First-principles data

With r²SCAN, we obtain for AgNiPdO4 (Imma) a site-averaged Ni spin moment (incl. induced contributions) of 1 Bohr magnetons.
Calculations on CrAsS (P213) with r²SCAN yield a site-averaged Cr spin moment (incl. induced contributions) of 3 Bohr magnetons.